DFT results

[DFT-PBEsol] monoclinic InGaAl2N4 (No. 12): unit cell volume = 154.9 Å³, number of formula units Z = 2
[DFT-PBE] gallium(III) antimonide (GaSb): unit cell volume = 243.4 Å³, number of formula units Z = 4, volume per atom = 30.43 Å³
[DFT-r2SCAN] orthorhombic CaAu2Zn (No. 63): volume of the unit cell = 315.7 Å³, number of atoms in the cell = 16
[DFT-r2SCAN] Ta3Ni4Si4 (Immm): unit cell volume (Z = 2) = 285.8 Å³
[DFT-r2SCAN] orthorhombic CaGaP (No. 62): unit cell volume = 260.8 Å³, number of atoms in the cell = 12
[PET-MAD-S 1.6 (machine-learned potential)] Sc6Zn5Al (Cmmm): unit cell volume (Z = 2) = 449.6 Å³
[WC] tetragonal YHfCu4 (No. 123): unit cell volume = 93.26 Å³, number of formula units Z = 1
[DFT-r2SCAN] hexagonal VRh3 (No. 194): unit-cell volume = 107.3 Å³, number of atoms in the cell = 8
[DFT-PBE] MgHgZn3Se5 (R3m): volume of the unit cell (hexagonal axes) = 768.6 Å³, number of atoms in the cell = 30
[DFT-PBEsol] cubic YPtPdIn (No. 216): volume of the conventional unit cell = 300.3 Å³, number of atoms in the cell = 16
[revPBE] B3 zinc monoxide: unit cell volume (8 atoms) = 100.8 Å³, volume per atom = 12.59 Å³
[DFT-r2SCAN] Ta2NbWAg2 (Cmmm): unit cell volume = 210.5 Å³, number of formula units Z = 2, volume per atom = 17.54 Å³
[DFT-r2SCAN] orthorhombic Ti2Sn3O10 (No. 35): unit cell volume (60 atoms) = 685.8 Å³, volume per atom = 11.43 Å³
[PBE+U] orthorhombic K5VO4 (No. 59): unit cell volume = 419.0 Å³, number of formula units Z = 2
[DFT-r2SCAN] monoclinic Cs2HgSn (No. 5): unit cell volume = 1183 Å³, number of formula units Z = 6
[r2SCAN+rVV10] Nb5Sb2Te2 (C2/m): unit cell volume = 388.4 Å³, number of atoms in the cell = 18
[DFT-PBEsol] tetragonal InAlAsSb (No. 115): unit-cell volume (8 atoms) = 228.4 Å³, volume per atom = 28.55 Å³
[PET-OMat-S (machine-learned potential)] rhombohedral aluminium monoxycarbide (Al2CO) (No. 166): cell volume V (hexagonal axes) = 243.6 Å³, number of formula units Z = 6, volume per atom = 10.15 Å³
[r2SCAN+rVV10] orthorhombic C2H6S2 (No. 19): unit cell volume (40 atoms) = 443.5 Å³, volume per atom = 11.09 Å³
[DFT-r2SCAN] LaY3B24 (Cmmm): cell volume (56 atoms) = 553.8 Å³
[r2SCAN+rVV10] monoclinic Sb2SeS2 (No. 4): volume of the unit cell (10 atoms) = 283.7 Å³
[DFT-r2SCAN] tetragonal LaMg2Zn4 (No. 139): volume of the conventional unit cell (14 atoms) = 270.5 Å³, volume per atom = 19.32 Å³
[DFT (LDA)] orthorhombic Ga4P3As (No. 38): cell volume V (16 atoms) = 323.5 Å³
[DFT-r2SCAN] rhombohedral Si3O6I (No. 166): unit-cell volume (hexagonal axes) = 1042 Å³, number of formula units Z = 6